Compound	Symmetry	Theory	Result
AlTa	Cmcm	r2SCAN	imaginary part of the dielectric constant due to interband transitions at 0.5 eV 25; imaginary part of the dielectric constant due to interband transitions at 0.75 eV 29; imaginary part of the dielectric constant due to interband transitions at 1 eV 30; imaginary part of the dielectric constant due to interband transitions at 1.25 eV 23; imaginary part of the dielectric constant due to interband transitions at 1.5 eV 24; imaginary part of the dielectric constant due to interband transitions at 2 eV 25
Ba2Pd6GeB	R-3m	r2SCAN	imaginary part of the dielectric constant due to interband transitions at 3 eV 9.4; imaginary part of the dielectric constant due to interband transitions at 5 eV 5.8
AgPd2Mg8	C2/m	r2SCAN	imaginary part of the dielectric constant due to interband transitions at 0.5 eV 77; imaginary part of the dielectric constant due to interband transitions at 0.75 eV 31; imaginary part of the dielectric constant due to interband transitions at 1 eV 21; imaginary part of the dielectric constant due to interband transitions at 1.25 eV 18; imaginary part of the dielectric constant due to interband transitions at 1.5 eV 17; imaginary part of the dielectric constant due to interband transitions at 2 eV 21
Ag2F3	R-3c	r2SCAN	imaginary part of the dielectric constant due to interband transitions at 0.5 eV 15; imaginary part of the dielectric constant due to interband transitions at 0.75 eV 4.0; imaginary part of the dielectric constant due to interband transitions at 1 eV 2.4; imaginary part of the dielectric constant due to interband transitions at 1.25 eV 0.75; imaginary part of the dielectric constant due to interband transitions at 1.5 eV 0.85; imaginary part of the dielectric constant due to interband transitions at 2 eV 1.2
W2V2Nb	R-3m	r2SCAN	imaginary part of the dielectric constant due to interband transitions at 0.5 eV 128; imaginary part of the dielectric constant due to interband transitions at 0.75 eV 69; imaginary part of the dielectric constant due to interband transitions at 1 eV 39; imaginary part of the dielectric constant due to interband transitions at 1.25 eV 30; imaginary part of the dielectric constant due to interband transitions at 1.5 eV 30; imaginary part of the dielectric constant due to interband transitions at 2 eV 27
Ac3As2Se	Immm	r2SCAN+rVV10	imaginary part of the dielectric constant due to interband transitions at 3 eV 4.7; imaginary part of the dielectric constant due to interband transitions at 5 eV 8.8
Ni5Sr2B4	C2/m	r2SCAN	imaginary part of the dielectric constant due to interband transitions at 3 eV 8.4; imaginary part of the dielectric constant due to interband transitions at 5 eV 5.2
Pd6Al	R-3m	r2SCAN	imaginary part of the dielectric constant due to interband transitions at 0.5 eV 118; imaginary part of the dielectric constant due to interband transitions at 0.75 eV 47; imaginary part of the dielectric constant due to interband transitions at 1 eV 38; imaginary part of the dielectric constant due to interband transitions at 1.25 eV 29; imaginary part of the dielectric constant due to interband transitions at 1.5 eV 24; imaginary part of the dielectric constant due to interband transitions at 2 eV 17